Calculated properties

Compound & Symmetry & Case & Theory & Result \\
\hline
Mg3NF3 & Pm-3m & holes & r²SCAN with spin–orbit coupling & thermopower S with 1e+18 carriers/cm³ at 600 K 781 μV/K; thermopower S with 1e+19 carriers/cm³ at 600 K 583 μV/K; thermopower S with 1e+20 carriers/cm³ at 600 K 386 μV/K; thermopower S with 1e+21 carriers/cm³ at 600 K 203 μV/K \\
TaCaSrN$_{3}$ & Cc, monoclinic & - & r²SCANh & calculated minimum direct band gap 3.83 eV; mass per unit volume 5.53 g/cm³; energy above the lowest-energy combination of other phases 4 meV per atom \\
FrNaCl2 & P4/nmm & - & r²SCAN+rVV10 & E$_{hull}$ 39 meV per atom; mass per unit volume 4.02 g/cm³; formation energy per atom including spin-orbit coupling -2.167 eV atom⁻¹ \\
LaSeS & P2$_{1}$/c, monoclinic & - & r²SCAN+rVV10 & V/N 24.3 Å3/atom \\
YBa$_{2}$HO$_{3}$ & P4/nmm, tetragonal & - & HSE06 & calculated band-gap energy 4.58 eV \\
Sn$_{3}$AgSe$_{4}$ & I4/mmm, tetragonal & - & r²SCAN+rVV10 & bulk resistivity times mean free path along the axis where the product is largest 24.8 ×10⁻¹⁶ Ω m² \\
PtBi$_{12}$Cl$_{12}$ & P1, triclinic & - & r²SCAN+rVV10 & E$_{hull}$ 23 meV per atom; cohesive energy per atom 2.89 eV atom⁻¹; mass per unit volume 6.89 g/cm³; formation energy per atom including spin-orbit coupling -0.761 eV atom⁻¹ \\
Al$_{3}$Mn$_{4}$V & P4/mmm, tetragonal & - & r²SCAN & E$_{form}$ -0.29 eV atom⁻¹ \\